Calculated properties

DFT (PBEsol) run on BaScGa [P4/nmm] (remark: without LO-TO splitting) finished: highest optical phonon frequency at Γ = 202 cm^-1
DFT (PBEsol) run on Cd6SSeTe4 [P3m1] (remark: without LO-TO splitting) finished: highest optical phonon frequency at Γ = 268 cm^-1
DFT (r2SCAN) run on rhombohedral YLi2RbCl6 [R-3], under 2 GPa pressure (remark: without LO-TO splitting) finished: highest optical phonon frequency at Γ = 341 cm^-1
SevenNet-l3i5 (machine-learned potential) run on trigonal Pt2HfLaGe2 [P-3m1] (remark: without LO-TO splitting) finished: highest optical phonon frequency at Γ = 207 cm^-1
DFT (r2SCAN) run on tetragonal W7Ti [P4/mmm] (remark: without LO-TO splitting) finished: highest optical phonon frequency at Γ = 311 cm^-1
DFT (r2SCAN) run on AuPO4 [C2/c] (remark: without LO-TO splitting) finished: highest optical phonon frequency at Γ = 1094 cm^-1
DFT (PBEsol) run on triclinic TlPS2Se2 [P1], at the lattice parameters of InPS2Se2 (remark: without LO-TO splitting) finished: highest optical phonon frequency at Γ = 523 cm^-1
DFT (PBEsol) run on CaCdZn2S4 [Amm2] (remark: without LO-TO splitting) finished: highest optical phonon frequency at Γ = 322 cm^-1
DFT (PBEsol) run on rhombohedral Al2SnC [R-3m] (remark: without LO-TO splitting) finished: highest optical phonon frequency at Γ = 555 cm^-1
DFT (r2SCAN) run on orthorhombic Sc4Sb3Se [Cmmm] (remark: without LO-TO splitting) finished: highest optical phonon frequency at Γ = 251 cm^-1
optB88-vdW run on tetragonal Cd2AsI [I-42d], under 3 GPa pressure (remark: without LO-TO splitting) finished: highest optical phonon frequency at Γ = 255 cm^-1
PET-OMat-S (machine-learned potential) run on Ba2Mg2As2O [P63/mmc] (remark: without LO-TO splitting) finished: highest optical phonon frequency at Γ = 536 cm^-1
r2SCAN+rVV10 run on triclinic Mn3Sb4N4H10O2S8 [P-1] (remark: without LO-TO splitting) finished: highest optical phonon frequency at Γ = 3505 cm^-1
DFT (r2SCAN) run on rhombohedral VSrO2 [R-3m] (remark: not the ground state; without LO-TO splitting) finished: highest optical phonon frequency at Γ = 450 cm^-1
PET-OMAD-S (machine-learned potential) run on hexagonal Pd5Mo [P-62m] (remark: without LO-TO splitting) finished: highest optical phonon frequency at Γ = 232 cm^-1
r2SCAN+D3(BJ) run on trigonal SnGe2O6 [P-31m] (remark: without LO-TO splitting) finished: highest optical phonon frequency at Γ = 762 cm^-1
DFT (r2SCAN) run on Ni5Sn [R32] (remark: without LO-TO splitting) finished: highest optical phonon frequency at Γ = 280 cm^-1
DFT (r2SCAN) run on rhombohedral CdK2Rb2P2 [R-3m] (remark: without LO-TO splitting) finished: highest optical phonon frequency at Γ = 341 cm^-1
DFT (PBEsol) run on AgCuHgSnS4 [I-4] (remark: without LO-TO splitting) finished: highest optical phonon frequency at Γ = 329 cm^-1
DFT (PBEsol) run on tetragonal HgCaSr4 [P4/mmm] (remark: without LO-TO splitting) finished: highest optical phonon frequency at Γ = 128 cm^-1
HISS run on monoclinic BiVO5 [C2/c] (remark: without LO-TO splitting) finished: highest optical phonon frequency at Γ = 991 cm^-1
GFN1-xTB (tight binding) run on trigonal AlGa3PAs3 [P3m1], under biaxial strain of +2% in the (0001) plane (remark: without LO-TO splitting) finished: highest optical phonon frequency at Γ = 332 cm^-1
PET-OMAD-S (machine-learned potential) run on tetragonal Sn2Hg2Sr [I4/mmm] (remark: without LO-TO splitting) finished: highest optical phonon frequency at Γ = 139 cm^-1
DFT (r2SCAN) run on Pb5SnTe6 [C2/m], +2.25% biaxial strain in the (100) plane, other dimensions held (remark: without LO-TO splitting) finished: highest optical phonon frequency at Γ = 101 cm^-1